Within r2SCAN, LiAgZn2F6 [No. 15] is found to have a hole mass (at 4° from c) of 38 m_e.
Within r²SCAN+rVV10, Sr5OSe4 [No. 79] is found to have a hole mass (in the ab plane) of 0.72 m_e and a hole mass (along c) of 2.5 m_e.
Within r2SCAN, Mg(BH4)2 [P42nm] is found to have a hole mass (in the ab plane) of 3.7 m_e and a hole mass (along c) of 2.4 m_e.
Within r²SCAN+rVV10, C8H12N2O3 [P21] is found to have a hole mass (along b) of 3.3 m_e, a hole mass (at 18° from [10−1]) of 4.7 m_e and a hole mass (at 11° from [101]) of 8.8 m_e.
Within r2SCAN, Cs3NdAs2O6 [P-3m1] is found to have a hole mass (in the ab plane) of 1.2 m_e and a hole mass (along c) of 2.5 m_e.
TbDyAg2Te4 [No. 35] was studied in r²SCAN+rVV10, where its hole mass (along c) equals 0.36 m_e, its hole mass (along a) equals 0.50 m_e and its hole mass (along b) equals 0.50 m_e.
KLiFe2Cl8 [No. 12] was studied in r²SCAN+U+rVV10, where its hole mass (along b) equals 2.0 m_e and its hole mass (at 2° from a) equals 7.5 m_e.
Within r2SCAN, LiAcBe2H8 [No. 147] is found to have a hole mass (in the ab plane) of 1.5 m_e and a hole mass (along c) of 1.3 m_e.
Sb2TeSe2 [No. 62] was studied in r²SCAN+rVV10, where its hole mass (along b) equals 0.077 m_e, its hole mass (along c) equals 0.31 m_e and its hole mass (along a) equals 0.32 m_e.
RbNaLa2Br8 [No. 10] was studied in r²SCAN+rVV10, where its hole mass (at 19° from [101]) equals 7.1 m_e, its hole mass (at 20° from [10−1]) equals 22 m_e and its hole mass (along b) equals 22 m_e.
Cs2SeF6 [No. 164] was studied in r2SCAN, where its hole mass (in the ab plane) equals 11 m_e.
Zr2Pt2SnGe [Pm] was studied in r2SCAN, where its hole mass (along b) equals 0.67 m_e, its hole mass (at 13° from the normal to the bc plane) equals 0.77 m_e and its hole mass (at 13° from c) equals 0.88 m_e.